formula & symmetry & method & remark & result \\
\hline
tetragonal ScB$_{3}$As$_{4}$ & P$\bar{4}$m2, tetragonal & PBEsol & - & unit cell volume (Z = 1) 128.0 Å³ \\
paraelectric cesium dihydrogen phosphate & - & rev-vdW-DF2 & - & unit cell volume (16 atoms) 230.1 Å³ \\
triclinic PSe$_{2}$S$_{3}$F & P1, triclinic & HSE06+D3(BJ) & - & unit cell volume 164.5 Å³; number of atoms in the cell 7; volume per atom 23.50 Å³ \\
trigonal lanthanum yttrium oxide (LaYO$_{3}$) & P3m1, trigonal & PBE & - & unit cell volume (Z = 1) 76.10 Å³ \\
B2 ScRh & - & PBEsol & - & unit cell volume (Z = 1) 32.38 Å³; volume per atom 16.19 Å³ \\
half-Heusler titanium nickel tin & F$\bar{4}$3m, cubic & PBEsol & - & unit cell volume (Z = 4) 202.3 Å³ \\
VCrGaC & P-3m1 & MACE-MPA-0 (machine-learned potential) & - & unit cell volume 93.29 Å³; number of formula units Z 2 \\
tetragonal Zn$_{4}$Te$_{3}$Se & I$\bar{4}$2m, tetragonal & r2SCAN & - & unit cell volume 432.3 Å³; number of formula units Z 2 \\
orthorhombic perovskite BTO & - & PET-MAD-S 1.6+D3(BJ) (machine-learned potential) & - & unit cell volume (Z = 2) 128.3 Å³ \\
tetragonal HfPt$_{3}$Zn$_{2}$ & P4/mmm, tetragonal & r2SCAN-L & doubtful: it relaxed to a cell whose proportions differ from the given one's by over 8% & unit cell volume (6 atoms) 94.67 Å³; volume per atom 15.78 Å³ \\
tetragonal Cd$_{2}$TeS & P$\bar{4}$m2, tetragonal & PBEsol & - & unit cell volume 115.9 Å³; number of formula units Z 1 \\
cubic NbMo$_{3}$ & Fm$\bar{3}$m, cubic & MS0 & - & unit cell volume (16 atoms) 256.6 Å³; volume per atom 16.04 Å³ \\
cubic cobalt (Co) & Fd$\bar{3}$m, cubic & PBEsol & - & unit cell volume 266.1 Å³; number of atoms in the cell 24 \\
K2LiRhH6 & Fm-3m & r2SCAN & - & unit cell volume 477.6 Å³; number of formula units Z 4 \\
triclinic CuNiHfO$_{4}$ & P$\bar{1}$, triclinic & r2SCAN+U & - & unit cell volume (Z = 9) 686.1 Å³ \\
rhombohedral zirconium vanadate (ZrV$_{2}$O$_{7}$) & R$\bar{3}$, rhombohedral & r2SCAN & - & unit cell volume (hexagonal axes) 582.0 Å³; number of formula units Z 3; volume per atom 19.40 Å³ \\
tetragonal RbAg$_{2}$SbTe$_{4}$ & I$\bar{4}$2m, tetragonal & r2SCAN+rVV10 & - & unit cell volume (Z = 2) 559.2 Å³ \\
monoclinic vanadium ditelluride (VTe$_{2}$) & C2/m, monoclinic & r2SCAN+rVV10 & - & unit cell volume 155.9 Å³; number of atoms in the cell 6 \\
orthorhombic TiRu$_{2}$P$_{3}$ & Pnma, orthorhombic & r2SCAN+rVV10 & - & unit cell volume (Z = 4) 337.7 Å³; volume per atom 14.07 Å³ \\
Cd2HgSeTe2 & Cm & HSE06 & - & unit cell volume (Z = 2) 397.9 Å³ \\
tetragonal Na$_{2}$CdSiSe$_{4}$ & I$\bar{4}$2m, tetragonal & PBEsol & - & unit cell volume 371.1 Å³; number of formula units Z 2 \\
triclinic C$_{8}$H$_{9}$N$_{3}$O$_{2}$S$_{2}$ & P$\bar{1}$, triclinic & BEEF-vdW & - & unit cell volume (Z = 2) 541.5 Å³ \\
wurtzite zinc selenide & P6$_{3}$mc, hexagonal & r2SCAN & - & unit cell volume 91.00 Å³; number of atoms in the cell 4 \\
orthorhombic MgSnAsP & I2$_{1}$2$_{1}$2$_{1}$, orthorhombic & r2SCANh & - & unit cell volume 417.6 Å³; number of formula units Z 4 \\
tetragonal CaCuPtSi$_{2}$ & I$\bar{4}$m2, tetragonal & r2SCAN & - & unit cell volume 167.3 Å³; number of atoms in the cell 10 \\
tetragonal Co$_{3}$RuPd$_{4}$Si$_{4}$ & I$\bar{4}$2m, tetragonal & PET-OMat-S (machine-learned potential) & - & unit cell volume 320.7 Å³; number of formula units Z 2 \\
orthorhombic silver indium sulfide (AgInS$_{2}$) & Amm2, orthorhombic & r2SCAN & - & unit cell volume (Z = 8) 793.4 Å³ \\
monoclinic CuScMo$_{2}$O$_{8}$ & C2/m, monoclinic & r2SCAN & - & unit cell volume (24 atoms) 566.9 Å³ \\
tetragonal YIrP$_{2}$ & I$\bar{4}$m2, tetragonal & TM & - & unit cell volume (Z = 2) 142.5 Å³ \\
monoclinic W$_{2}$CrMoO$_{12}$ & Cm, monoclinic & rVV10 & - & unit cell volume (32 atoms) 404.8 Å³ \\
orthorhombic CaTm$_{2}$Se$_{4}$ & Pnma, orthorhombic & HSE06 & - & unit cell volume 730.0 Å³; number of formula units Z 4 \\
Mg4SnSb & P4/mmm & PBEsol & - & unit cell volume 156.2 Å³; number of atoms in the cell 6; volume per atom 26.03 Å³ \\